Crystal & Symmetry & Functional & Remark & Result \\
\hline
Au2CdGeTe4 & I-4 & SevenNet-l3i5 (machine-learned potential) & - & unit cell volume 524.9 Å³; number of formula units Z 2; volume per atom 32.81 Å³ \\
AgBiBr₆Cs₂ double perovskite & - & r2SCAN+rVV10 & - & unit cell volume 1418 Å³; number of atoms in the cell 40; volume per atom 35.46 Å³ \\
Ge₂Si₃ & #194 & rMS-RPBEl & - & volume of the conventional unit cell 183.6 Å³; number of formula units Z 2; volume per atom 18.36 Å³ \\
intermetallic Fe₃NiGa₁₂ & #38 & PBEsol & - & unit cell volume 492.9 Å³; number of atoms in the cell 32 \\
intermetallic ScZn₂GaAl & #44 & PBEsol & - & volume of the conventional unit cell (10 atoms) 166.2 Å³ \\
Br₆Cs₂Ge & #225 & HSEsol & - & cell volume (Z = 4) 1217 Å³ \\
vanadium niobium sulfide (VNbS₄) & #6 & PBE+D3(BJ) & - & unit cell volume (6 atoms) 104.8 Å³; volume per atom 17.47 Å³ \\
C₆Si₅Sn & #156 & PBE & - & unit cell volume (Z = 1) 137.0 Å³ \\
OPb₄Sb₂ & #139 & PBE & - & volume of the conventional unit cell (14 atoms) 407.3 Å³ \\
MgMnRu2 & R-3m & HSE06 & doubtful & volume of the conventional unit cell (hexagonal axes) 172.7 Å³; number of atoms in the cell 12 \\
calcium indium chloride (Ca₃In₂Cl₈) & #166 & r2SCAN+rVV10 & - & unit cell volume (hexagonal axes, 39 atoms) 1231 Å³ \\
intermetallic Mg₃Ru & #194 & HSE03 & - & cell volume (Z = 2) 138.8 Å³ \\
H₇K₂Si & #166 & PBE & - & cell volume (hexagonal axes, 60 atoms) 751.8 Å³ \\
platinum indium antimonide (Pt₃InSb) & #187 & MACE-MPA-0 (machine-learned potential) & - & conventional cell volume (5 atoms) 98.79 Å³ \\
Hf2TiSiO8 & P2/m & PBEsol & - & conventional cell volume (12 atoms) 130.2 Å³; volume per atom 10.85 Å³ \\
O₆PtSbY & #163 & r2SCAN & - & cell volume (18 atoms) 229.5 Å³; volume per atom 12.75 Å³ \\
hafnium gallium carbide (HfGaC) & #129 & r2SCAN & - & cell volume (6 atoms) 98.82 Å³; volume per atom 16.47 Å³ \\
cesium gold manganese chloride (Cs₂AuMnCl₆) & #164 & MACE-MPA-0 (machine-learned potential) & - & cell volume (Z = 1) 306.4 Å³; volume per atom 30.64 Å³ \\
Pt2CuAl4 & I4/mmm & OFR2 & - & volume of the conventional unit cell 207.1 Å³; number of atoms in the cell 14; volume per atom 14.80 Å³ \\
Sn3SSe3Te2 & P3m1 & rVV10 & - & unit cell volume (Z = 1) 253.9 Å³ \\
Fe3Zn & Pm-3m & r2SCAN & - & volume of the unit cell (4 atoms) 48.36 Å³; volume per atom 12.09 Å³ \\
BaLa₇O₄₈Sb₈Ti₈ & #5 & r2SCANh & - & unit cell volume 1970 Å³; number of atoms in the cell 144 \\
AsIn₂P & #74 & GFN1-xTB (tight binding) & - & unit cell volume (32 atoms) 629.2 Å³ \\
intermetallic Ti₆Co₅Ni & #71 & MACE-MPA-0 (machine-learned potential) & - & unit-cell volume 320.3 Å³; number of formula units Z 2 \\
zinc titanium bromide (ZnTiBr₆) & #225 & vdW-DF & - & conventional cell volume (32 atoms) 1168 Å³; volume per atom 36.51 Å³ \\
LaCu11Al & C2/m & r2SCAN & - & cell volume 354.1 Å³; number of atoms in the cell 26 \\
yttrium nitride (Y₃N) & #156 & r2SCAN & - & volume of the unit cell (Z = 9) 852.8 Å³; volume per atom 23.69 Å³ \\
sodium lanthanum telluride (NaLaTe₂) & #166 & OFR2 & - & unit cell volume (hexagonal axes, 12 atoms) 399.8 Å³; volume per atom 33.32 Å³ \\
intermetallic Ti₂WGa₂ & #127 & r2SCAN & - & volume of the conventional unit cell (10 atoms) 155.7 Å³; volume per atom 15.57 Å³ \\
intermetallic Mg₂Rh₃In & #123 & PET-OMat-S (machine-learned potential) & - & unit cell volume 94.96 Å³; number of atoms in the cell 6; volume per atom 15.83 Å³ \\
Zr3Sb & I-4 & BEEF-vdW & - & volume of the unit cell 744.5 Å³; number of atoms in the cell 32; volume per atom 23.27 Å³ \\
bismuth telluride (BiTe) & #225 & LAK & - & unit cell volume (8 atoms) 291.1 Å³; volume per atom 36.39 Å³ \\